Calculations on Fe3V(PO4)6 (R3) with r2SCAN+U yield a nearest-neighbour P–O distance of 1.52 angstrom, a nearest-neighbour V–O distance of 1.83 angstrom and a nearest-neighbour Fe–O distance of 1.95 angstrom. With r2SCAN, we obtain for orthorhombic Cd2GeP4 (Pnma) a NN P–P separation of 2.21 angstrom, a nearest-neighbour Ge–P distance of 2.31 angstrom and a nearest-neighbour Cd–P distance of 2.60 angstrom. Calculations on orthorhombic Ti2TaMo (Immm) with r2SCAN yield a nearest-neighbour Ti–Mo distance of 2.63 angstrom and a nearest-neighbour Ta–Mo distance of 2.79 angstrom. Calculations on rhombohedral Ba3Pd2 (R-3c) with r2SCAN yield a nearest-neighbour Ba–Pd distance of 3.20 angstrom. Calculations on orthorhombic NbCrGa (Amm2) with r2SCAN yield a NN Cr–Cr separation of 2.41 angstrom, a NN Ga–Ga separation of 2.47 angstrom, a nearest-neighbour Cr–Ga distance of 2.51 angstrom and a nearest-neighbour Nb–Ga distance of 2.85 angstrom. With r2SCAN, we obtain for AgZn2 (C2/m) a NN Zn–Zn separation of 2.66 angstrom and a nearest-neighbour Ag–Zn distance of 2.73 angstrom. With r2SCAN, we obtain for monoclinic Lu(IO3)3 (P2_1/c) a nearest-neighbour I–O distance of 1.80 angstrom and a nearest-neighbour Lu–O distance of 2.21 angstrom. Calculations on triclinic Li3Mn2O5 (P-1) with r2SCAN+U yield a nearest-neighbour Mn–O distance of 1.90 angstrom and a nearest-neighbour Li–O distance of 2.01 angstrom. Calculations on CsCrSnS4 (Pm) with r2SCAN+rVV10 yield a nearest-neighbour Cr–S distance of 2.43 angstrom, a nearest-neighbour Sn–S distance of 2.52 angstrom and a nearest-neighbour Cs–S distance of 3.43 angstrom. With r2SCAN, we obtain for Cr4InGaC2 (P-6m2) a nearest-neighbour Cr–C distance of 2.01 angstrom, a nearest-neighbour Cr–Ga distance of 2.70 angstrom and a nearest-neighbour Cr–In distance of 2.91 angstrom. With r2SCAN, we obtain for Sc2TiIr5B2 (P4/mbm) a nearest-neighbour Ir–B distance of 2.22 angstrom, a nearest-neighbour Ti–Ir distance of 2.64 angstrom and a nearest-neighbour Sc–B distance of 2.68 angstrom. With r2SCAN, we obtain for tetragonal Ca2Ni4GaSi3 (P-4m2) a nearest-neighbour Ni–Si distance of 2.31 angstrom, a nearest-neighbour Ni–Ga distance of 2.38 angstrom and a nearest-neighbour Ca–Ni distance of 3.04 angstrom. With r2SCAN+rVV10, we obtain for monoclinic Mn2TaTe6 (C2/m) a nearest-neighbour Mn–Te distance of 2.73 angstrom and a nearest-neighbour Ta–Te distance of 2.76 angstrom. Calculations on orthorhombic KEuBr3 (Cmcm) with r2SCAN+rVV10 yield a nearest-neighbour Eu–Br distance of 2.97 angstrom and a nearest-neighbour K–Br distance of 3.23 angstrom. Calculations on orthorhombic Sm4Mo4O11 (Pbam) with r2SCAN+U yield a nearest-neighbour Mo–O distance of 2.05 angstrom and a nearest-neighbour Sm–O distance of 2.29 angstrom. With r2SCAN, we obtain for monoclinic americium disulfide (P2_1/c) a NN S–S separation of 2.11 angstrom and a nearest-neighbour Am–S distance of 2.82 angstrom. With r2SCAN, we obtain for cubic RuPtAl2 (Fm-3m) a nearest-neighbour Pt–Al distance of 2.60 angstrom and a nearest-neighbour Ru–Al distance of 2.60 angstrom. With r2SCAN+U, we obtain for MgMnF6 (R-3) a nearest-neighbour Mn–F distance of 1.81 angstrom and a nearest-neighbour Mg–F distance of 1.98 angstrom. With r2SCAN, we obtain for cubic V6CoNi (Pm-3) a NN V–V separation of 2.30 angstrom, a nearest-neighbour V–Co distance of 2.58 angstrom and a nearest-neighbour V–Ni distance of 2.59 angstrom. Calculations on tetragonal YMgGe (I4/mmm) with r2SCAN yield a nearest-neighbour Mg–Ge distance of 2.93 angstrom and a nearest-neighbour Y–Ge distance of 2.98 angstrom. With r2SCAN, we obtain for tetragonal Ta2Ni9Au (P4/mmm) a nearest-neighbour Ta–Ni distance of 2.49 angstrom, a NN Ni–Ni separation of 2.54 angstrom and a nearest-neighbour Ni–Au distance of 2.57 angstrom. With r2SCAN+U, we obtain for CaNiNpO6 (C2/c) a nearest-neighbour Ni–O distance of 1.88 angstrom, a nearest-neighbour Np–O distance of 1.95 angstrom and a nearest-neighbour Ca–O distance of 2.35 angstrom. With r2SCAN, we obtain for orthorhombic CuAu5Zn6 (Immm) a nearest-neighbour Au–Zn distance of 2.64 angstrom and a nearest-neighbour Cu–Zn distance of 2.64 angstrom. Calculations on monoclinic PdCuSb4 (P2_1/c) with r2SCAN yield a nearest-neighbour Cu–Sb distance of 2.66 angstrom and a nearest-neighbour Pd–Sb distance of 2.69 angstrom. Calculations on tetragonal Ca2Ag5Zn2 (P4/mmm) with r2SCAN yield a NN Zn–Zn separation of 2.44 angstrom, a nearest-neighbour Ag–Zn distance of 2.61 angstrom, a NN Ag–Ag separation of 3.06 angstrom, a nearest-neighbour Ca–Ag distance of 3.06 angstrom and a nearest-neighbour Ca–Zn distance of 3.29 angstrom. Calculations on rhombohedral Sr3MgIrO6 (R-3c) with r2SCAN yield a nearest-neighbour Ir–O distance of 2.02 angstrom, a nearest-neighbour Mg–O distance of 2.17 angstrom and a nearest-neighbour Sr–O distance of 2.47 angstrom. With r2SCAN, we obtain for monoclinic Sc4CoSn (C2/c) a nearest-neighbour Sc–Co distance of 2.60 angstrom and a nearest-neighbour Sc–Sn distance of 3.02 angstrom. With r2SCAN, we obtain for Ba5IrAg (C2/c) a nearest-neighbour Ba–Ir distance of 3.02 angstrom and a nearest-neighbour Ba–Ag distance of 3.36 angstrom. Calculations on TiGa2Al (I-4m2) with r2SCAN yield a nearest-neighbour Ga–Al distance of 2.66 angstrom and a nearest-neighbour Ti–Ga distance of 2.66 angstrom. Calculations on NaZn2AlSe4 (I-42m) with r2SCAN+rVV10 yield a nearest-neighbour Al–Se distance of 2.38 angstrom, a nearest-neighbour Zn–Se distance of 2.48 angstrom and a nearest-neighbour Na–Se distance of 2.72 angstrom. With r2SCAN+rVV10, we obtain for C11H6F5NO2 (P-1) a nearest-neighbour H–O distance of 1.01 angstrom, a nearest-neighbour C–H distance of 1.08 angstrom, a nearest-neighbour C–O distance of 1.23 angstrom, a nearest-neighbour C–F distance of 1.33 angstrom, a NN C–C separation of 1.37 angstrom and a nearest-neighbour C–N distance of 1.40 angstrom. Calculations on triclinic C12H9ClMnN8 (P-1) with r2SCAN+rVV10 yield a nearest-neighbour C–H distance of 1.08 angstrom, a NN N–N separation of 1.16 angstrom, a nearest-neighbour C–N distance of 1.29 angstrom, a NN C–C separation of 1.38 angstrom, a nearest-neighbour C–Cl distance of 1.74 angstrom and a nearest-neighbour Mn–N distance of 2.14 angstrom.